We ran DFT-PBEsol on Y₅Sn₃ in I4/mcm and found that its unit cell volume (Z = 4) is 863.7 Å³.
When Pt₂Ag₆Au in C2/m is calculated with DFT-r2SCAN, the conventional cell volume is 301.1 Å³ and the number of atoms in the cell is 18.
We ran PBE+D3(BJ) on Se (elemental selenium) in P3₁21 and found that its cell volume V is 73.03 Å³ and its number of atoms in the cell is 3.
We ran DFT-PBEsol on Sn₂SiGe₃ in Cm and found that its unit cell volume (Z = 4) is 624.1 Å³.